First-principles data

crystal & space group & system & method & remark & result \\
\hline
Re2N & P63/mmc & - & r2SCAN meta-GGA & - & mean interband ε2 from 800 to 2500 nm 21 \\
hexagonal Ca$_3$Au$_2$AgAl$_3$ & P-62m & - & DFT (PBEsol) & doubtful & density of states within about 0.2 eV of the Fermi level 0.603 states/eV per atom \\
monoclinic distrontium silicate & P2$_1$/m & - & r²SCAN+rVV10 & doubtful & hole mass (harmonic mean over directions) 3.285 m_e \\
orthorhombic bismuth scandium oxide & Pnma & - & HSE06 hybrid DFT & - & calculated least direct gap 4.04 eV; calculated band gap with spin-orbit coupling 3.52 eV; calculated least direct gap with spin-orbit coupling 3.55 eV \\
orthorhombic Ag$_2$HgSnSe$_4$ & Pmn2$_1$ & electrons as charge carriers & r²SCAN + SOC & The undoped crystal's own electrons and holes change the coefficient by 10 μV/K or more up to 10¹⁸ per cm³ at 300 K, up to 10¹⁹ at 600 K and up to 10¹⁹ at 900 K, and the second set's often at heavier doping and lower temperature too. Those values hang on the gap, and on giving electrons and holes the same relaxation time. r2SCAN usually makes a gap too narrow. HSE06 gives these bands a gap of 0.41 eV & Seebeck coefficient at 600 K (doping 1e+18 per cm³) -61 μV/K; Seebeck coefficient at 600 K (doping 1e+19 per cm³) -82 μV/K \\
NbIr$_3$(100)/Cu$_2$ZnGeTe$_4$(001) interface & - & - & r²SCAN+rVV10 & - & shortest distance across 2.49 Å; interface dipole 0.43 eV \\
Ta$_{0.5}$Mn$_{0.5}$B$_2$ & P6/mmm & randomly substituted solid solution & r2SCAN meta-GGA & - & formation energy -0.50 eV/atom \\
tetragonal La$_2$CuZn & P4/mmm & - & r2SCAN meta-GGA & - & unscreened plasma energy of free electrons 4.39 eV; least unscreened plasma energy over polarisations 4.32 eV; lowest plasmon 11.59 eV; plasmonic quality −ε1/ε2 at 633 nm 0.22; sunlight absorbed by an opaque piece 39 %; daylight through a 10 nm film 26 % \\
Ca5Sn2As6 & Pbam & Ca on Sn's site, in the growth that favours it most & r²SCAN+rVV10 with HSE06 band edges & further charges may be stable & formation energy with Fermi level in mid gap 1.34 eV \\
tetragonal Ti$_5$Fe & P4/mmm & - & r2SCAN meta-GGA & - & lowest optical phonon at the zone centre (negative if imaginary) 98.59 cm⁻¹ \\
monoclinic Bi$_5$SbSe$_2$Te$_7$ & Cm & 2D sheet, layer count 2 & rVV10 & doubtful & surface ionization energy 5.26 eV \\
orthorhombic Mg$_2$YIn$_3$(100) surface & Cmmm & 9.0-Å-thick slab & PET-OMAD-S (machine-learned potential) & - & surface energy 0.79 J/m2 \\
tetragonal Y$_2$CuAl & P4/mmm & - & PET-OMAD-S (machine-learned potential) & - & lowest optical phonon at the zone centre (negative if imaginary) 107.9 cm⁻¹ \\
monoclinic Ba$_3$Ti$_2$VO$_9$ & C2/m & - & r²SCAN+U & - & log moment slope with log volume 0.88; hydrostatic bulk modulus 155 GPa \\
monoclinic Y$_4$In$_3$GaSe$_2$ & Pm & +2.4% uniaxial deformation along [010] & r2SCAN meta-GGA & - & lattice constant a 7.488 Å; lattice constant b 4.443 Å; lattice constant c 7.980 Å; density 6.089 g/cm³; mean distance to the nearest neighbour 2.833 Å; shortest distance from In to its first shell of neighbours 2.611 Å \\
Cs2Li2TiTe4 & C222 & - & HSE06 hybrid DFT & - & calculated band gap 1.98 eV \\
Hg(NH2)Cl & Pmma & - & r2SCAN meta-GGA & - & r2SCAN gap without the coupling 2.98 eV \\
triclinic NiSc$_6$Br$_{10}$ & P-1 & - & r²SCAN + SOC & - & valence spin splitting 0.00 meV; valence spin splitting coefficient α 0.00 eV Å; conduction spin splitting 0.00 meV; conduction spin splitting coefficient α 0.00 eV Å \\
Sr11Ge4N6 & P4/nbm & - & r2SCAN meta-GGA & - & bulk modulus 47 GPa \\
monoclinic RbTiSnCl$_6$ & C2 & - & r²SCAN+U+rVV10 & - & electron mass (at 5° from a) 7.3 m_e; electron mass (at 5° from the normal to the ab plane) 22 m_e \\
orthorhombic RbGe$_3$As$_3$ & Pnma & - & HSE06 hybrid DFT & - & calculated band gap 1.50 eV \\
NiAuF5 & C2/c & - & r²SCAN+U & - & largest spin moment within a sphere 1.74 μB; mean spin splitting in the top 1 eV of filled states 0.029 eV; mean spin splitting in the bottom 1 eV of empty states 0.041 eV; best other order less best altermagnet 1.0 meV per magnetic atom \\
orthorhombic Mo$_3$Cr$_3$Ge$_2$ & Pmm2 & - & r2SCAN meta-GGA & - & magnetisation 0.099 T; spin polarisation at Fermi level 21 % \\
KTaO$_3$/LaSc$_{0.75}$In$_{0.25}$O$_3$, strained to KTaO$_3$ (001) & - & - & a dielectric-dependent hybrid + SOC & this method failed a lab check: barrier for electrons & electron barrier from the first layer into the second 2.845 eV \\
Ca2CdAsBi & Cmc21 & (100) surface, 4.5 Å film & HSE06 hybrid DFT & - & calculated smallest direct gap 0.646 eV \\
NbFeCo & Imma & - & r2SCAN meta-GGA & - & log moment slope with log volume 1.32; hydrostatic bulk modulus 177 GPa \\
monoclinic RhCoRu$_2$Ni$_2$ & Cm & pressure: 8 GPa & DFT (PBEsol) & - & volume 11.7 Å³/atom \\
NiRhCuIn & F-43m & - & r2SCAN meta-GGA & - & nearest neighbours (Ni–Cu) 2.62 Å; nearest neighbours (Ni–In) 2.62 Å; nearest neighbours (Rh–Cu) 2.62 Å \\
tetragonal hafnium titanate & I4$_1$/a & vacancy on the Hf sublattice ($\mathrm{V_{Hf}}$), at the chemical potential limit most favorable to the defect & r²SCAN with HSE06 band edges & - & formation energy with Fermi level at valence band top (charge +4) 1.78 eV; formation energy with Fermi level at valence band top (charge +3) 2.75 eV; formation energy with Fermi level at valence band top (charge +1) 5.25 eV; formation energy with Fermi level at valence band top (charge 0) 6.67 eV; formation energy with Fermi level at valence band top (charge -1) 8.37 eV; formation energy with Fermi level at valence band top (charge -2) 9.81 eV \\
Ba2TmCu3O7 & Pmmm & - & r2SCAN meta-GGA & - & plasma frequency 2.21 eV; rms Fermi velocity 3.57 ×10⁵ m/s; resistivity times mean free path 38.3 ×10⁻¹⁶ Ω m²; lowest plasma frequency 0.65 eV; highest plasma frequency 3.29 eV; resistivity times mean free path along best axis 18.5 ×10⁻¹⁶ Ω m² \\
tetragonal V$_4$FeS$_4$ & I4/m & - & PBEsol+DMFT & - & largest lasting moment of a d shell in the paramagnet 2.306 μB; largest instantaneous moment of a d shell 2.655 μB \\
MgAuCuGa & F-43m & - & DFT (PBEsol) & - & elastic constant C44 46.67 GPa; Poisson's ratio (Hill average) 0.427 \\